r2SCAN predicts that MgCu2P4 [Fddd] has an elastic constant (C11) of 126 GPa, an elastic constant (C12) of 68.8 GPa, an elastic constant (C13) of 57.0 GPa, an elastic constant (C22) of 151 GPa, an elastic constant (C23) of 66.0 GPa and an elastic constant (C33) of 170 GPa.

r2SCAN gives orthorhombic Ba4MgN6Si2 [No. 70] an elastic constant (C11) of 218 GPa, an elastic constant (C12) of 31.2 GPa, an elastic constant (C13) of 30.4 GPa, an elastic constant (C22) of 119 GPa, an elastic constant (C23) of 60.3 GPa and an elastic constant (C33) of 158 GPa.